{"compound": "tetragonal BaCuBiSb", "space_group": "I4/mmm", "method": "r2SCAN", "net magnetic moment μ [μB per atom]": 0.0}
{"compound": "monoclinic NaCa3SbO6", "space_group": "C2", "method": "r2SCAN", "net magnetic moment μ [μB per atom]": 0.0}